crystal; space group; theory; remark; result
monoclinic KInS; P21/m; LDA; doubtful: it relaxed to a cell whose proportions differ from the given one's by over 8%; "unit cell volume 161.7 Å³; number of atoms in the cell 6; volume per atom 26.95 Å³"
tetragonal MgGaAl; I41/amd; r2SCAN; -; "unit cell volume (Z = 8) 427.9 Å³; volume per atom 17.83 Å³"